DFT results

At the the study of a defect in HSE06 (with r2SCAN+rVV10's lattice and size correction) level, Al_Mg in zincblende magnesium selenide [No. 216] shows a HSE06 acceptor ionisation energy of the defect, measured from the top of the valence band of 3.64 eV.